First-principles data

DFT (r2SCAN) run on LaNbSi3 (space group P63/mmc) finished: ratio of the two largest principal plasma energies (smaller/larger) = 0.85, solar absorptance of a flat surface = 50 %, T_vis (daylight, 10 nm thick film) = 21 %, plasmonic quality factor −ε1/ε2 at 633 nm = 0.00, optical reflectivity at a wavelength of 633 nm = 50 %, reflectivity difference ΔR between polarisations at λ = 633 nm = 2 points
DFT (r2SCAN) run on Ti4O3NF4 (space group P4/mmm) finished: ratio of the two largest principal plasma energies (smaller/larger) = 0.92, solar absorptance of a flat surface = 53 %, plasmonic quality factor −ε1/ε2 at 555 nm = 0.07, optical reflectivity at a wavelength of 555 nm = 24 %, reflectivity difference ΔR between polarisations at λ = 555 nm = 32 points
DFT (r2SCAN) run on L10 platinum manganese finished: ratio of the two largest principal plasma energies (smaller/larger) = 1, solar absorptance of a flat surface = 39 %, T_vis (daylight, 10 nm thick film) = 9 %, plasmonic quality factor −ε1/ε2 at 300 nm = 0.53, optical reflectivity at a wavelength of 300 nm = 56 %, reflectivity difference ΔR between polarisations at λ = 300 nm = 8 points
DFT (r2SCAN) run on TiTaN (space group P4/nmm) finished: ratio of the two largest principal plasma energies (smaller/larger) = 1, solar absorptance of a flat surface = 39 %, T_vis (daylight, 10 nm thick film) = 29 %, plasmonic quality factor −ε1/ε2 at 633 nm = 0.54, optical reflectivity at a wavelength of 633 nm = 65 %, reflectivity difference ΔR between polarisations at λ = 633 nm = 5 points
DFT (r2SCAN) run on MgTi2TaN4 (space group P4/mmm) finished: ratio of the two largest principal plasma energies (smaller/larger) = 0.99, solar absorptance of a flat surface = 34 %, T_vis (daylight, 10 nm thick film) = 71 %, plasmonic quality factor −ε1/ε2 at 633 nm = 1.49, optical reflectivity at a wavelength of 633 nm = 67 %, reflectivity difference ΔR between polarisations at λ = 633 nm = 10 points
DFT (r2SCAN) run on SrInBi (space group P4/nmm) finished: ratio of the two largest principal plasma energies (smaller/larger) = 0.97, solar absorptance of a flat surface = 46 %, T_vis (daylight, 10 nm thick film) = 17 %, plasmonic quality factor −ε1/ε2 at 633 nm = 0.00, optical reflectivity at a wavelength of 633 nm = 53 %, reflectivity difference ΔR between polarisations at λ = 633 nm = 4 points
DFT (r2SCAN) run on MnPtGe (space group F-43m) finished: ratio of the two largest principal plasma energies (smaller/larger) = 1, solar absorptance of a flat surface = 43 %, T_vis (daylight, 10 nm thick film) = 47 %, plasmonic quality factor −ε1/ε2 at 633 nm = 0.00, optical reflectivity at a wavelength of 633 nm = 32 %, reflectivity difference ΔR between polarisations at λ = 633 nm = 0 points
DFT (r2SCAN) run on Mg5Hg3 (space group P63/mcm) finished: ratio of the two largest principal plasma energies (smaller/larger) = 0.90, solar absorptance of a flat surface = 19 %, T_vis (daylight, 10 nm thick film) = 18 %, plasmonic quality factor −ε1/ε2 at 555 nm = 1.33, optical reflectivity at a wavelength of 555 nm = 79 %, reflectivity difference ΔR between polarisations at λ = 555 nm = 2 points